With vdW-DF3-opt1, we obtain for A15 Nb$_3$Ir a unit cell volume of 134.7 Å³ and a number of formula units Z of 2.

With HSE, we obtain for Al1 N4 P1 Zn2 in I-4 a unit-cell volume of 166.1 Å³ and a number of atoms in the cell of 16.

Calculations on Na1 P3 Si2 in Cc with r2SCAN+rVV10 yield a cell volume of 485.3 Å³, a number of formula units Z of 4 and a volume per atom of 20.22 Å³.

Calculations on AgBeAs in P63/mmc with revPBE yield a unit cell volume (Z = 2) of 105.1 Å³ and a volume per atom of 17.52 Å³.